According to r²SCAN+rVV10, RuLiCl2F4 [P-421m] has a quadrupole coupling size (Ru) of 5.70 MHz, a highest NQR line (Ru) of 1.56 MHz, a field gradient Vzz (Cl) of 17.1 ×10²¹ V/m², a field gradient's asymmetry (Cl) of 0.20, a quadrupole coupling size (Cl) of 33.9 MHz and a highest NQR line (Cl) of 17.1 MHz.
At the r2SCAN level, LaPd2Al5 [Immm] shows a quadrupole coupling size (Pd) of 30.0 MHz and a highest NQR line (Pd) of 8.92 MHz.
At the r2SCAN level, Al3ZnAg4La2 [P-4m2] shows a quadrupole coupling size (Zn) of 3.85 MHz and a highest NQR line (Zn) of 1.15 MHz.
At the r2SCAN level, Sn3InNb10Ti2 [Pmmm] shows a quadrupole coupling size (In) of 29.2 MHz and a highest NQR line (In) of 4.51 MHz.